formula & symmetry & theory & conventional cell volume [Å³] & number of atoms in the cell \\
\hline
As1 La1 Te1 & Pnma, no. 62 & PBEsol & 332.0 & 12 \\